CsLuSc2Hf2N6 (P-3m1) by DFT (r2SCAN) -> net magnetic moment 0.00 μB per formula unit
K8TaMo7O24 (Pm-3m) by DFT (r2SCAN) -> net magnetic moment 0.00 μB per formula unit
Mn2CoMoO6 (R3) by hybrid DFT (HSE06) (remark: doubtful; other calculations of this phase find no net moment) -> net magnetic moment 5.0 μB per formula unit
MoZn2Ga (P4/mmm) by DFT (r2SCAN) (remark: the magnetic order is undecided) -> net magnetic moment 0.53 μB per formula unit
Re4Al7Ge (P3_212) by DFT (r2SCAN) (remark: the magnetic order is undecided) -> net magnetic moment 0.61 μB per formula unit
LiSr2Co3O6 (Fmmm) by PBE+U -> net magnetic moment 0.00 μB per formula unit
Co4Ga (I4/m) by DFT-LDA -> net magnetic moment 4.66 μB per formula unit
ZrAs (Cmcm) by DFT (r2SCAN) (remark: the magnetic order is undecided) -> net magnetic moment 0.2 μB per formula unit
AgAlSnSe4 (I-4) by DFT (r2SCAN) -> net magnetic moment 0.00 μB per formula unit
MnCo4Al2Ga (Pmmm) by DFT (PBEsol) (remark: another spin order may be lower) -> net magnetic moment 4.35 μB per formula unit
CaWO4 (P2/c) by DFT (r2SCAN) -> net magnetic moment 0.00 μB per formula unit
Mg2NiO3 (Immm) by PBEsol+U -> net magnetic moment 0.00 μB per formula unit
MnFePd6 (P4/mmm) by optB86b-vdW -> net magnetic moment 8.57 μB per formula unit
GaSnO3Cl (R-3) by r2SCAN+rVV10 -> net magnetic moment 0.00 μB per formula unit
MnPt4Cu3 (Pmmm) by hybrid DFT (HSE06) (remark: another spin order may be lower) -> net magnetic moment 4.76 μB per formula unit
MoP4 (C2/c) by DFT (PBEsol) -> net magnetic moment 0.00 μB per formula unit